K₂O₈PbS₂ (space group R-3m, rhombohedral); r2SCAN; electron mass (in the ab plane): 1.0 m_e; electron mass (along c): 1.6 m_e
Bi₂Fe₃.₅Al₀.₅O₉ (space group Pbam, orthorhombic), random solid solution; HSE06; calculated band gap: 3.6 eV